DFT results

r2SCAN gives the NaRbS(100) surface in P4/nmm (9.3 Å thick film) a surface ionization energy of 3.6 eV.
GAM predicts that the (101) surface of SrB2C2 in I4/mcm (8.9 Å film) has a surface ionization energy of 3.4 eV.